Calculated properties

r²SCAN predicts that MnFeAs4 [P2/m] has a stiffness coefficient c11 of 234 GPa, a stiffness coefficient c12 of 79.7 GPa, a stiffness coefficient c13 of 56.2 GPa, a stiffness coefficient c22 of 129 GPa, a stiffness coefficient c23 of 33.1 GPa and a stiffness coefficient c33 of 258 GPa.
r²SCAN+U gives AgNi2CoF8 [Cmmm] a stiffness coefficient c44 of 14.3 GPa, a stiffness coefficient c55 of 25.3 GPa and a stiffness coefficient c66 of 9.4 GPa.